Calculated properties

DFT (PBE) gives rhombohedral ScInN₂ (R3̄m, #166) a unit cell volume (hexagonal axes) of 148.3 Å³, a number of atoms in the cell of 12 and a volume per atom of 12.36 Å³.
DFT (PBEsol) gives orthorhombic MnRh₆Cd₄In (Amm2, #38) a cell volume of 374.7 Å³ and a number of atoms in the cell of 24.
DFT (r2SCAN) predicts that TiGeSi (Fdd2) has a volume of the unit cell (Z = 8) of 357.3 Å³ and a volume per atom of 14.89 Å³.
PET-OMat-S (machine-learned potential) predicts that InGa2NAs2 (P1) has a unit cell volume of 123.8 Å³, a number of formula units Z of 1 and a volume per atom of 20.63 Å³.
HSE06+D3 gives tetragonal antimonyl iodide (P4/nmm, #129) a cell volume (6 atoms) of 139.6 Å³ and a volume per atom of 23.27 Å³.
hybrid DFT (HSE06) gives MgZnAg4Si2S8 (Amm2) a unit cell volume (32 atoms) of 685.0 Å³.
DFT-LDA gives trigonal PtNi₂Cu₂Al₅ (P3m1, #156) a unit-cell volume of 137.3 Å³, a number of formula units Z of 1 and a volume per atom of 13.73 Å³.
DFT (r2SCAN) gives trigonal Y₃GeS₂ (P3̄m1, #164) a unit-cell volume (6 atoms) of 137.0 Å³.
r2SCAN+rVV10 predicts that monoclinic Cs₂Y₂NpSe₆ (C2/m, #12) has a unit-cell volume of 759.9 Å³ and a number of formula units Z of 2.
r2SCAN+D3(BJ) gives CsO4Br (I41/amd) a volume of the conventional unit cell of 473.2 Å³ and a number of atoms in the cell of 24.
DFT (PBEsol) predicts that tetragonal technetium dioxide (I4₁/amd, #141) has a conventional cell volume (Z = 4) of 145.5 Å³.
N12 predicts that cubic zirconia (Fm3̄m, #225) has a cell volume (12 atoms) of 128.5 Å³ and a volume per atom of 10.71 Å³.
DFT (PBEsol) predicts that tetragonal SrMg₆Ga₂ (P4/mmm, #123) has a unit cell volume of 208.5 Å³, a number of atoms in the cell of 9 and a volume per atom of 23.17 Å³.
DFT (r2SCAN) predicts that tetragonal Ti₄O₅ (I4/m, #87) has a unit cell volume of 180.2 Å³ and a number of formula units Z of 2.
DFT (r2SCAN) predicts that NaIOF4 (I4) has a unit cell volume of 303.7 Å³ and a number of formula units Z of 2.
hybrid DFT (HSE06) predicts that ZnInPS (P-421m) has a conventional cell volume of 365.4 Å³, a number of atoms in the cell of 16 and a volume per atom of 22.84 Å³.
PET-OMat-S (machine-learned potential) gives tetragonal TaPd₅Al₄ (P4/mmm, #123) a volume of the conventional unit cell of 149.1 Å³ and a number of formula units Z of 1.
r2SCAN+rVV10 predicts that trigonal Zr₆N₂O (P3̄1m, #162) has a unit cell volume (9 atoms) of 145.9 Å³.
DFT (r2SCAN) predicts that hexagonal ZrOsSi (P6̄2m, #189) has a cell volume V of 143.4 Å³ and a number of formula units Z of 3.
PBEsol+D3(BJ) predicts that AuBSe2 (I-42d) has a volume of the unit cell (16 atoms) of 290.0 Å³.
r2SCAN+rVV10 gives tetragonal Rb₃Hg₂Cl₇ (I4/mmm, #139) a conventional cell volume (24 atoms) of 727.9 Å³.
r2SCAN+rVV10 predicts that cubic RbCaAlF₆ (F4̄3m, #216) has a unit cell volume of 537.8 Å³, a number of atoms in the cell of 36 and a volume per atom of 14.94 Å³.
DFT (r2SCAN) predicts that tetragonal TaNb₂In (P4₂/mmc, #131) has a unit cell volume of 149.4 Å³ and a number of atoms in the cell of 8.
PET-OMat-S (machine-learned potential) predicts that orthorhombic ZrTiSi₄ (F222, #22) has a conventional cell volume of 372.8 Å³ and a number of formula units Z of 4.